Computed values

Calculations on BiNiIrSrSb in P4/nmm with DFT (r2SCAN) yield a unit-cell volume (Z = 2) of 220.2 Å³. Calculations on ZnCd₂N₂ in I4/mmm with DFT (PBE) yield a unit-cell volume of 151.4 Å³ and a number of formula units Z of 2.